{"formula": "Cs2WOCl5", "sg": "I4mm", "xc": "r2SCAN+U+rVV10", "site-averaged W spin moment (incl. induced contributions) [μ_B]": 1}
{"formula": "GdB3O6 (gadolinium metaborate)", "sg": "C2/c", "case": "temp. 300 K", "xc": "r2SCAN meta-GGA", "median heat-carrier MFP [nm]": 4.6, "κ-weighted median phonon speed [km/s]": 3.3, "median relaxation time of heat-carrying phonons [ps]": 2.2}